First-principles data

We ran HSE06 hybrid DFT on orthorhombic AsGaTeZn (Pmn2₁, No. 31) and found that its theoretical minimum direct energy gap is 1.35 eV.
We ran HSE06 hybrid DFT on orthorhombic Au₂Hg₃S₄ (Pban, No. 50) and found that its theoretical minimum direct energy gap is 2.36 eV.
We ran r2SCAN0 on tetragonal Ba₂Cl₆Ra (I4/mmm, No. 139) and found that its theoretical minimum direct energy gap is 7.84 eV, its density is 3.91 g/cm³ and its energy relative to the most stable decomposition products is 2 meV atom⁻¹.
We ran HSE06 hybrid DFT on orthorhombic Li₂NPS₂ (Cmc2₁, No. 36) and found that its theoretical minimum direct energy gap is 4.24 eV.